Calculated properties

compound & space group & functional & computed VBM–CBM gap [eV] \\
\hline
La4N2Te3 & No. 12 & r2SCANh & 1.6 \\